{"compound": "ScI3 (scandium iodide)", "space_group": "R-3", "system": "Se_I center, growth conditions most conducive to defect formation", "method": "r²SCAN+rVV10 with HSE06 band edges", "E_form at the VBM (q = +1) [eV]": 1.40, "E_form at the VBM (q = 0) [eV]": 1.89, "E_form at the VBM (q = -1) [eV]": 2.78}